Computed values

ScAlGa2Nb4O16 [#1]
functional: HSE
remark: doubtful: it includes the strain energy of another functional's geometry
alloy formation enthalpy from the P-1 parent compounds ScGaNb2O8 and AlGaNb2O8: 6.188 meV atom⁻¹